[DFT (r2SCAN)] zircon (ZrSiO₄), pair made of N at the O position and Y at the Zr position (N_O–Y_Zr) (remark: the host may rearrange around N_O–Y_Zr(+1)): binding energy E_b (isolated defects minus complex) for (N_O-Y_Zr)[+1] from N_O[+2] + Y_Zr[−1] = 0.72 eV
[r2SCAN+SOC] tetragonal In₃CuLa in I4mm: electronic density of states near the Fermi level (within about 0.2 eV) = 0.314 states/eV per atom
[r2SCAN+rVV10] P-62m SrP(10-10) on I-42d CuInS2(101): interface separation energy = 1.32 J/m², shortest nearest-neighbor distance across the interface = 2.63 Å, dipole potential step across the interface = -2.32 eV
[r2SCAN + spin-orbit coupling] rhombohedral BiKS₂ in R3̄m, electrons (remark: The undoped crystal's own electrons and holes change the coefficient by 10 μV/K or more up to 10¹⁸ per cm³ at 900 K, and the second set's often at heavier doping and lower temperature too. Those values hang on the gap, and on giving electrons and holes the same relaxation time. r2SCAN usually makes a gap too narrow. HSE06 gives these bands a gap of 1.54 eV): 300 K Seebeck coefficient when doped to 1e+18 carriers per cubic centimeter = -398 μV/K, 300 K Seebeck coefficient when doped to 1e+19 carriers per cubic centimeter = -210 μV/K, 300 K Seebeck coefficient when doped to 1e+20 carriers per cubic centimeter = -78 μV/K
[r2SCAN + spin-orbit coupling] beta-Cu₄BaS₃, holes (remark: The undoped crystal's own electrons and holes change the coefficient by 10 μV/K or more up to 10¹⁸ per cm³ at 300 K, up to 10¹⁹ at 600 K and up to 10²⁰ at 900 K, and the second set's often at heavier doping and lower temperature too. Those values, of which some even have their sign reversed, hang on the gap, and on giving electrons and holes the same relaxation time. r2SCAN usually makes a gap too narrow. HSE06 gives these bands a gap of 0.88 eV): maximum power factor per unit relaxation time (PF/τ) at 300 K = 5.6 ×10¹⁰ W/(m K² s), maximum power factor per unit relaxation time (PF/τ) at 600 K = 14 ×10¹⁰ W/(m K² s), maximum power factor per unit relaxation time (PF/τ) at 900 K = 24 ×10¹⁰ W/(m K² s)
[DFT (r2SCAN)] infinite-layer CuCaO₂, Zr at the Ca position (Zr_Ca), 1 in 8: electronic density of states near the Fermi level (within about 0.4 eV) = 0.159 states/eV per atom
[DFT-PBEsol] AgNiS2 in P63/mmc: average volume per atom = 16.9 A^3/atom
[DFT (r2SCAN)] Mg2AgAl3 in P63/mmc: ω_p = 5.53 eV, rms Fermi velocity ⟨v_F²⟩^(1/2) = 7.73 ×10⁵ m/s, resistivity–mean free path product (ρλ) = 13.4 ×10⁻¹⁶ Ω m², minimum unscreened plasma frequency = 4.23 eV, largest intraband plasma frequency = 6.08 eV, product of resistivity and electron mean free path along the most favourable axis = 11.4 ×10⁻¹⁶ Ω m²
[DFT (r2SCAN)] hexagonal Al₃CoZr₂ in P6₃/mmc: ω_p = 2.77 eV, rms Fermi velocity ⟨v_F²⟩^(1/2) = 3.54 ×10⁵ m/s, resistivity–mean free path product (ρλ) = 24.0 ×10⁻¹⁶ Ω m², minimum unscreened plasma frequency = 2.56 eV, largest intraband plasma frequency = 3.14 eV, product of resistivity and electron mean free path along the most favourable axis = 20.8 ×10⁻¹⁶ Ω m²
[r2SCAN+rVV10] monoclinic C₂₆H₃₆N₂O₁₀Zn in C2: energy separation between the two highest valence bands = 0.00 eV
[hybrid DFT (HSE06)] Rh3IrPt4 in I4/mmm: calculated E_gap = 0.00 eV
[DFT (r2SCAN)] Sc2Ni2Pd in P4/mbm: unscreened Drude plasma energy = 4.07 eV, minimum unscreened ħω_p over polarizations = 3.99 eV, lowest plasmon energy = 11.18 eV, localised surface plasmon Q factor (−ε_1/ε_2) for 633 nm light = 0.35, solar absorptance of an opaque sample = 38 %, daylight transmittance of a 10 nm film = 25 %